Within r²SCAN, BiNiON (P4/nmm) is found to have an energy above the ground-state hull of 421 meV per atom, a cohesive energy E$_c$ of 3.81 eV per atom, a Fermi-level density of states of 0.20 per eV per atom, a band-structure Sommerfeld coefficient γ$_{band}$ of 1.88 mJ/(mol K²), a volumetric mass density of 9.14 g/cm^3 and a ΔH$_f$ (incl. SOC) of -0.063 eV per atom.
orthorhombic TaV$_2$Sb (Ama2) was studied in r²SCAN, where its energy above the ground-state hull equals 35 meV per atom, its cohesive energy E$_c$ equals 5.17 eV per atom, its Fermi-level density of states equals 0.39 per eV per atom, its band-structure Sommerfeld coefficient γ$_{band}$ equals 3.72 mJ/(mol K²), its volumetric mass density equals 10.47 g/cm^3 and its ΔH$_f$ (incl. SOC) equals -0.204 eV per atom.
Within r²SCAN, rhombohedral LaPt$_4$Ga$_2$Al (R-3m) is found to have an energy above the ground-state hull of 40 meV per atom, a cohesive energy E$_c$ of 5.49 eV per atom, a Fermi-level density of states of 0.25 per eV per atom, a band-structure Sommerfeld coefficient γ$_{band}$ of 4.72 mJ/(mol K²), a volumetric mass density of 12.68 g/cm^3 and a ΔH$_f$ (incl. SOC) of -0.966 eV per atom.
Within r²SCAN, rhombohedral Sc$_4$IrPd$_2$Ag (R-3m) is found to have an energy above the ground-state hull of 6 meV per atom, a cohesive energy E$_c$ of 5.10 eV per atom, a Fermi-level density of states of 0.52 per eV per atom, a band-structure Sommerfeld coefficient γ$_{band}$ of 9.84 mJ/(mol K²), a volumetric mass density of 7.98 g/cm^3 and a ΔH$_f$ (incl. SOC) of -0.811 eV per atom.
Within r2SCAN+rVV10, tetragonal In$_4$As$_3$S (I-42m) is found to have an energy above the ground-state hull of 112 meV per atom, a cohesive energy E$_c$ of 3.19 eV per atom, a Fermi-level density of states of 0.25 per eV per atom, a band-structure Sommerfeld coefficient γ$_{band}$ of 4.72 mJ/(mol K²) and a volumetric mass density of 5.19 g/cm^3.
orthorhombic MgAg$_3$Ga$_6$ (Cmc2$_1$) was studied in r²SCAN, where its energy above the ground-state hull equals 100 meV per atom, its cohesive energy E$_c$ equals 2.69 eV per atom, its Fermi-level density of states equals 0.31 per eV per atom, its band-structure Sommerfeld coefficient γ$_{band}$ equals 7.4 mJ/(mol K²) and its volumetric mass density equals 7.02 g/cm^3.
hexagonal Y$_6$RhAs$_2$ (P-62m) was studied in r2SCAN+rVV10, where its energy above the ground-state hull equals 86 meV per atom, its cohesive energy E$_c$ equals 5.17 eV per atom, its Fermi-level density of states equals 0.40 per eV per atom, its band-structure Sommerfeld coefficient γ$_{band}$ equals 8.46 mJ/(mol K²) and its volumetric mass density equals 5.85 g/cm^3.
Within r²SCAN, Sc3Ru2PdSn3 (P-62m) is found to have an energy above the ground-state hull of 75 meV per atom, a cohesive energy E$_c$ of 4.94 eV per atom, a Fermi-level density of states of 0.73 per eV per atom, a band-structure Sommerfeld coefficient γ$_{band}$ of 15.48 mJ/(mol K²), a volumetric mass density of 7.84 g/cm^3 and a ΔH$_f$ (incl. SOC) of -0.655 eV per atom.
tetragonal Mg$_5$AgSn$_4$ (P4/mmm) was studied in r²SCAN, where its energy above the ground-state hull equals 112 meV per atom, its cohesive energy E$_c$ equals 2.54 eV per atom, its Fermi-level density of states equals 0.37 per eV per atom, its band-structure Sommerfeld coefficient γ$_{band}$ equals 8.8 mJ/(mol K²), its volumetric mass density equals 5.21 g/cm^3 and its ΔH$_f$ (incl. SOC) equals -0.090 eV per atom.
Within r²SCAN, orthorhombic La$_2$Mg$_4$RhCu (Amm2) is found to have an energy above the ground-state hull of 0.0 meV per atom, a cohesive energy E$_c$ of 3.34 eV per atom, a Fermi-level density of states of 0.51 per eV per atom, a band-structure Sommerfeld coefficient γ$_{band}$ of 9.60 mJ/(mol K²) and a volumetric mass density of 4.84 g/cm^3.
Within r²SCAN, trigonal NaPtTeO6 (P-31c) is found to have an energy above the ground-state hull of 43 meV per atom, a cohesive energy E$_c$ of 3.91 eV per atom, a Fermi-level density of states of 0.46 per eV per atom, a band-structure Sommerfeld coefficient γ$_{band}$ of 9.90 mJ/(mol K²), a volumetric mass density of 6.22 g/cm^3 and a ΔH$_f$ (incl. SOC) of -1.020 eV per atom.
Ru2NbGa (P4/mmm) was studied in r²SCAN, where its energy above the ground-state hull equals 108 meV per atom, its cohesive energy E$_c$ equals 5.94 eV per atom, its Fermi-level density of states equals 0.37 per eV per atom, its band-structure Sommerfeld coefficient γ$_{band}$ equals 3.52 mJ/(mol K²) and its volumetric mass density equals 10.33 g/cm^3.
Within r²SCAN, hexagonal NdMgPt (P-62m) (remark: 4f levels left out) is found to have an energy above the ground-state hull of 0.0 meV per atom, a Fermi-level density of states of 0.80 per eV per atom, a band-structure Sommerfeld coefficient γ$_{band}$ of 5.67 mJ/(mol K²), a volumetric mass density of 8.91 g/cm^3 and a ΔH$_f$ (incl. SOC) of -0.945 eV per atom.
tetragonal Ba$_2$PtGaAl$_2$ (P4mm) was studied in r²SCAN, where its energy above the ground-state hull equals 65 meV per atom, its cohesive energy E$_c$ equals 3.97 eV per atom, its Fermi-level density of states equals 0.41 per eV per atom, its band-structure Sommerfeld coefficient γ$_{band}$ equals 5.76 mJ/(mol K²), its volumetric mass density equals 5.94 g/cm^3 and its ΔH$_f$ (incl. SOC) equals -0.662 eV per atom.
Within r²SCAN, trigonal PtAu$_2$ (P-3m1) is found to have an energy above the ground-state hull of 12 meV per atom, a cohesive energy E$_c$ of 4.16 eV per atom, a Fermi-level density of states of 0.41 per eV per atom, a band-structure Sommerfeld coefficient γ$_{band}$ of 2.88 mJ/(mol K²), a volumetric mass density of 19.56 g/cm^3 and a ΔH$_f$ (incl. SOC) of 0.009 eV per atom.
Within r²SCAN, YAuGa3 (I-4m2) is found to have an energy above the ground-state hull of 19 meV per atom, a cohesive energy E$_c$ of 3.81 eV per atom, a Fermi-level density of states of 0.18 per eV per atom, a band-structure Sommerfeld coefficient γ$_{band}$ of 2.10 mJ/(mol K²), a volumetric mass density of 8.71 g/cm^3 and a ΔH$_f$ (incl. SOC) of -0.608 eV per atom.
hexagonal Ti$_4$C$_2$SbSe (P-6m2) was studied in r²SCAN, where its energy above the ground-state hull equals 7 meV per atom, its cohesive energy E$_c$ equals 5.87 eV per atom, its Fermi-level density of states equals 0.45 per eV per atom, its band-structure Sommerfeld coefficient γ$_{band}$ equals 8.48 mJ/(mol K²), its volumetric mass density equals 6.09 g/cm^3 and its ΔH$_f$ (incl. SOC) equals -0.993 eV per atom.
La2HfCo9 (R-3m) was studied in r²SCAN, where its energy above the ground-state hull equals 149 meV per atom, its cohesive energy E$_c$ equals 4.69 eV per atom, its Fermi-level density of states equals 0.93 per eV per atom, its band-structure Sommerfeld coefficient γ$_{band}$ equals 26.2 mJ/(mol K²), its volumetric mass density equals 9.25 g/cm^3 and its ΔH$_f$ (incl. SOC) equals 0.038 eV per atom.
La2Ni4ZnSb3 (P-4m2) was studied in r²SCAN, where its energy above the ground-state hull equals 18 meV per atom, its cohesive energy E$_c$ equals 4.27 eV per atom, its Fermi-level density of states equals 0.51 per eV per atom, its band-structure Sommerfeld coefficient γ$_{band}$ equals 12.0 mJ/(mol K²), its volumetric mass density equals 8.10 g/cm^3 and its ΔH$_f$ (incl. SOC) equals -0.708 eV per atom.
monoclinic MgSc$_2$Ta$_3$N$_6$ (C2/m) was studied in r²SCAN, where its energy above the ground-state hull equals 112 meV per atom, its cohesive energy E$_c$ equals 6.78 eV per atom, its Fermi-level density of states equals 0.26 per eV per atom, its band-structure Sommerfeld coefficient γ$_{band}$ equals 7.4 mJ/(mol K²), its volumetric mass density equals 9.60 g/cm^3 and its ΔH$_f$ (incl. SOC) equals -1.582 eV per atom.
Within r²SCAN, triclinic CrV$_3$S$_6$ (P1) is found to have an energy above the ground-state hull of 37 meV per atom, a cohesive energy E$_c$ of 4.67 eV per atom, a Fermi-level density of states of 0.20 per eV per atom, a band-structure Sommerfeld coefficient γ$_{band}$ of 4.8 mJ/(mol K²) and a volumetric mass density of 3.83 g/cm^3.
cubic Y$_4$RhIn (F-43m) was studied in r²SCAN, where its energy above the ground-state hull equals 0.0 meV per atom, its cohesive energy E$_c$ equals 4.66 eV per atom, its Fermi-level density of states equals 0.54 per eV per atom, its band-structure Sommerfeld coefficient γ$_{band}$ equals 7.62 mJ/(mol K²) and its volumetric mass density equals 5.95 g/cm^3.
Within r²SCAN, tetragonal Sr$_2$LaRh$_4$Sn$_3$ (P-4m2) is found to have an energy above the ground-state hull of 36 meV per atom, a cohesive energy E$_c$ of 4.61 eV per atom, a Fermi-level density of states of 0.48 per eV per atom, a band-structure Sommerfeld coefficient γ$_{band}$ of 11.3 mJ/(mol K²), a volumetric mass density of 7.63 g/cm^3 and a ΔH$_f$ (incl. SOC) of -0.704 eV per atom.
Within r2SCAN+rVV10, monoclinic ThPo$_2$Cl$_2$ (C2/m) is found to have an energy above the ground-state hull of 51 meV per atom, a cohesive energy E$_c$ of 4.36 eV per atom, a Fermi-level density of states of 0.21 per eV per atom, a band-structure Sommerfeld coefficient γ$_{band}$ of 2.45 mJ/(mol K²), a volumetric mass density of 7.10 g/cm^3 and a ΔH$_f$ (incl. SOC) of -1.552 eV per atom.